Simulation summary

r2SCAN meta-GGA predicts that Y3Fe2Si4 (C2/m) has an elastic constant (C46) of 0.7 GPa.

r2SCAN+U predicts that CrTi(PO4)2 (P1) has an elastic constant (C11) of 193 GPa, an elastic constant (C12) of 115 GPa, an elastic constant (C13) of 96.6 GPa, an elastic constant (C22) of 217 GPa, an elastic constant (C23) of 100 GPa and an elastic constant (C33) of 206 GPa.

r2SCAN+rVV10 predicts that C6H20BGaO (P-1) has an elastic constant (C11) of 16.6 GPa, an elastic constant (C12) of 6.6 GPa, an elastic constant (C13) of 3.8 GPa, an elastic constant (C22) of 18.3 GPa, an elastic constant (C23) of 1.9 GPa and an elastic constant (C33) of 17.0 GPa.

r2SCAN+rVV10 gives ordered Hg0.75Zn0.25S (P-43m) an elastic constant (C11) of 79.1 GPa, an elastic constant (C12) of 59.9 GPa and an elastic constant (C44) of 24.5 GPa.

r2SCAN+rVV10 predicts that C3H4Cl2CuN2S (P21/c) has an elastic constant (C46) of -1.7 GPa.

r2SCAN+rVV10 gives Sr2Mg2Bi3 (C2/m) an elastic constant (C11) of 66.5 GPa, an elastic constant (C12) of 17.4 GPa, an elastic constant (C13) of 18.7 GPa, an elastic constant (C22) of 72.6 GPa, an elastic constant (C23) of 25.9 GPa and an elastic constant (C33) of 61.1 GPa.

r2SCAN+U gives MgFeV(P2O7)2 (P1) an elastic constant (C44) of 55.2 GPa, an elastic constant (C55) of 57.6 GPa, an elastic constant (C66) of 38.2 GPa, an elastic constant (C14) of -5.5 GPa, an elastic constant (C15) of -2.3 GPa and an elastic constant (C16) of -19.0 GPa.

r2SCAN meta-GGA predicts that Ni3P (I-4) has an elastic constant (C16) of -3.0 GPa.

r2SCAN+rVV10 predicts that C13H11CoNO6 (P-1) has an elastic constant (C44) of 9.2 GPa, an elastic constant (C55) of 13.0 GPa, an elastic constant (C66) of 12.6 GPa, an elastic constant (C14) of 1.5 GPa, an elastic constant (C15) of 3.2 GPa and an elastic constant (C16) of -4.6 GPa.

r2SCAN meta-GGA gives V12Fe3Ni (Pmmm) an elastic constant (C44) of 72.0 GPa, an elastic constant (C55) of 78.3 GPa and an elastic constant (C66) of 76.0 GPa.

r2SCAN meta-GGA predicts that anti-B-sesquioxide-type Mg3N2 has an elastic constant (C11) of 192 GPa, an elastic constant (C12) of 81.0 GPa, an elastic constant (C13) of 57.0 GPa, an elastic constant (C22) of 256 GPa, an elastic constant (C23) of 39.9 GPa and an elastic constant (C33) of 298 GPa.

r2SCAN meta-GGA gives MgMnCrS4 (C2/c) an elastic constant (C44) of 43.2 GPa, an elastic constant (C55) of 39.6 GPa, an elastic constant (C66) of 41.9 GPa, an elastic constant (C15) of -1.5 GPa, an elastic constant (C25) of 3.2 GPa and an elastic constant (C35) of -2.0 GPa.